Computed values

PdIn36Te17Se18 (P3m1, trigonal) was studied in r²SCAN+rVV10, where its volume equals 31.9 Å³/atom.